DFT results

alpha-Al2O3 (R-3c), Ca on Al's site next to Y on Al's site by HSE06 (remark: shallow levels aren't counted) => highest stable charge 2 e, lowest stable charge -1 e
c-In₂O₃, C–Ge complex (C_{O}–Ge_{In}) by HSE06 (remark: the host may rearrange around C_O–Ge_In(+7); C_O–Ge_In(+7) may not be converged; shallow levels aren't counted) => highest stable charge 7 e